Simulation summary

r²SCAN+rVV10 gives RbHoSnTe3 in P21/m, no. 11 a cell volume per atom of 38 Å3/atom.

r²SCAN+U+rVV10 predicts that (H3O)Cr(H5O2)F5·2H2O in Pc, no. 7 has a cell volume per atom of 8 Å3/atom.

DFT (r2SCAN) gives LaSH in P-6m2 a cell volume per atom of 18 Å3/atom.

DFT (r2SCAN) predicts that TiFe3Si2 in P-3m1 has a cell volume per atom of 11 Å3/atom.

r²SCAN+rVV10 gives Ca2SnGeTe4 in P2/m, no. 10 a cell volume per atom of 31 Å3/atom.

PET-OMat-S+D3(BJ) (machine-learned potential) gives TiSn3S8 in P3m1, no. 156 a cell volume per atom of 22 Å3/atom.

r²SCAN+U predicts that Cu2UO2(AsO4)2 in C2/m has a cell volume per atom of 14 Å3/atom.

MACE-MPA-0 (machine-learned potential) gives HgMn6S7 in I-4m2, no. 119 a cell volume per atom of 23 Å3/atom.